Formula	Symmetry	Functional	Result
PbSnSeS	Cm, no. 8	vdW-DF3-opt2	volume of the unit cell 214.4 Å³; number of atoms in the cell 8
Ge₃Sn₃N₈	Pm, no. 6	PET-MAD-S 1.6 (machine-learned potential)	volume of the unit cell 202.9 Å³; number of formula units Z 1; volume per atom 14.49 Å³
NaFeSe2	I-42d	DFT (r2SCAN)	volume of the unit cell 423.4 Å³; number of formula units Z 4
Cs₅Au₂OI	Immm, no. 71	r2SCAN+rVV10	volume of the unit cell (Z = 2) 779.8 Å³
Pd₂Si	P6₃/mmc, no. 194	PET-MAD-S 1.6 (machine-learned potential)	volume of the unit cell (Z = 2) 84.42 Å³
BaPtPb	P2₁3, no. 198	DFT (PBEsol)	volume of the unit cell 374.5 Å³; number of formula units Z 4
wurtzite GaAs	-	DFT (PBEsol)	volume of the unit cell 92.05 Å³; number of atoms in the cell 4
AcI	P6₃/mmc, no. 194	r2SCAN+rVV10	volume of the unit cell 147.6 Å³; number of atoms in the cell 4
CoNi2Cu3Al6	Pm	MACE-MPA-0 (machine-learned potential)	volume of the unit cell (Z = 1) 148.9 Å³; volume per atom 12.41 Å³
HgMnF4	I41md	r2SCAN+U	volume of the unit cell (24 atoms) 354.5 Å³
Mg₂Sn₃O₈	P4₃32, no. 212	DFT (r2SCAN)	volume of the unit cell (Z = 4) 659.9 Å³; volume per atom 12.69 Å³
Y2ScTe2	P4/mbm	MACE-MPA-0 (machine-learned potential)	volume of the unit cell (10 atoms) 265.2 Å³; volume per atom 26.52 Å³